compound & symmetry & theory & remark & result \\
\hline
Zr27O49 & P3m1 & PBEsol & doubtful: the cell isn't fully relaxed & unit-cell volume (Z = 1) 870.2 Å³ \\
Bi2InSbTe4Se2 & Cm & PET-OMat-S+D3(BJ) (machine-learned potential) & - & unit-cell volume 608.6 Å³; number of atoms in the cell 20 \\
MgAg2Cu & I4/mmm & r²SCAN & - & unit-cell volume (Z = 2) 127.8 Å³ \\
SnP2O7 & P63/m & r²SCAN & - & unit-cell volume (Z = 2) 276.8 Å³; volume per atom 13.84 Å³ \\
Nb4Mo3Co2 & P-3m1 & PET-OMat-S (machine-learned potential) & - & unit-cell volume (9 atoms) 142.5 Å³ \\
Hf3SSe2Te3 & R3 & r2SCAN+D3(BJ) & - & unit-cell volume (hexagonal axes) 741.3 Å³; number of atoms in the cell 27 \\
NiZn7 & Fm-3m & PET-OMAD-S (machine-learned potential) & - & unit-cell volume 419.4 Å³; number of formula units Z 4 \\
CsAgF3 & Pm-3m & r2SCAN+rVV10 & - & unit-cell volume 84.65 Å³; number of formula units Z 1 \\
Cs2TcI4Cl2 & I4/mmm & r2SCAN+rVV10 & - & unit-cell volume 681.8 Å³; number of formula units Z 2 \\
Y2ScRh3Ni3In3 & Imm2 & r2SCAN+rVV10 & - & unit-cell volume (24 atoms) 403.2 Å³ \\
K2O & P42/mnm & MACE-MPA-0 (machine-learned potential) & - & unit-cell volume 161.9 Å³; number of atoms in the cell 6 \\
LaNi3Cu2 & Cmmm & r²SCAN & - & unit-cell volume (12 atoms) 173.2 Å³ \\